## double perovskite La₂NiRuO₆
GGA-PBEsol results
remark: other calculations of this phase find no net moment
net magnetic moment: 4.0 μB/formula unit